First-principles data

MnCo7 (Fm-3m) | LDA+SOC | electronic DOS in a window of about ±0.2 eV centered on the Fermi energy: 1.716 states/eV per atom | maximum local spin moment: 1.515 Bohr magnetons | maximum on-site orbital magnetic moment (absolute value): 0.066 Bohr magnetons
Mn<sub>3</sub>Co<sub>4</sub> (I4/mmm, No. 139) | DFT-PBEsol | electronic DOS in a window of about ±0.2 eV centered on the Fermi energy: 1.178 states/eV per atom | degree of spin polarisation around E<sub>F</sub>: 29.52 % | maximum local spin moment: 2.732 Bohr magnetons
Mo<sub>2</sub>RhCu (P4/mmm, No. 123), lattice parameters set to Mo<sub>2</sub>RhPt values | SCAN | electronic DOS in a window of about ±0.2 eV centered on the Fermi energy: 0.999 states/eV per atom | average Fermi velocity: 3.574 10⁵ m/s
Hf<sub>4</sub>NbZn<sub>5</sub> (P4/mmm, No. 123), (101) facet, 6.5 Å thick | optB88-vdW | electronic DOS in a window of about ±0.2 eV centered on the Fermi energy: 1.077 states/eV per atom
TiVN2 (R-3m), +2.4% uniaxial strain along [11-20] | WC | electronic DOS in a window of about ±0.2 eV centered on the Fermi energy: 0.558 states/eV per atom | average Fermi velocity: 4.497 10⁵ m/s
AlMnNi2C (P4/mmm) | PBEsol+SOC | electronic DOS in a window of about ±0.2 eV centered on the Fermi energy: 0.380 states/eV per atom | maximum local spin moment: 0.378 Bohr magnetons | maximum on-site orbital magnetic moment (absolute value): 0.004 Bohr magnetons
Ca<sub>2</sub>Cu<sub>3</sub>Sb (R-3m, No. 166), lattice parameters set to Ca<sub>2</sub>Pd<sub>3</sub>Sb values | r2SCAN+D3(BJ) | electronic DOS in a window of about ±0.2 eV centered on the Fermi energy: 0.477 states/eV per atom
TaAu (P4/nmm) | r2SCAN+rVV10 | electronic DOS in a window of about ±0.2 eV centered on the Fermi energy: 1.003 states/eV per atom | average Fermi velocity: 3.042 10⁵ m/s